DFT results

At the r2SCAN level, K2PtNpO6 [I4/mmm] shows a unit cell volume of 320.4 Å³ and a number of atoms in the cell of 20.
According to r2SCAN, BSb$_2$Ti$_5$Zr [#38] has a unit cell volume (Z = 2) of 313.2 Å³.
According to r2SCAN, YNiBi [P63mc] has a unit cell volume (Z = 6) of 400.0 Å³.
At the PBE level, Fe$_2$Ni intermetallic [#164] shows a unit cell volume (3 atoms) of 34.93 Å³.
According to r2SCAN, ordered BaZnGe$_{0.5}$Sn$_{0.5}$ [#187] has a unit cell volume of 178.4 Å³ and a number of atoms in the cell of 6.
At the HSE06 level, Cu$_2$GeMgTe$_4$ [#121] shows a unit cell volume (16 atoms) of 457.8 Å³.
According to r2SCAN, Li$_4$Pd$_3$Ag intermetallic [#187] has a unit cell volume of 114.1 Å³ and a number of formula units Z of 1.
At the r2SCAN level, F$_2$MnNa$_2$O$_4$S [#2] shows a unit cell volume (20 atoms) of 252.2 Å³.
According to r2SCAN, zirconium nitride (Zr$_{32}$N$_{43}$) [#8] has a unit cell volume of 2002 Å³, a number of formula units Z of 2 and a volume per atom of 13.35 Å³.
According to PET-OMAD-S (machine-learned potential), HfIrGe [Pnma] has a unit cell volume of 194.3 Å³, a number of formula units Z of 4 and a volume per atom of 16.19 Å³.
At the PBE level, ruthenium rhodium oxide (RuRhO$_4$) [#14] shows a unit cell volume (12 atoms) of 127.8 Å³.
At the r2SCAN+rVV10 level, Li2NiS2 [P-3m1] shows a unit cell volume (5 atoms) of 72.00 Å³.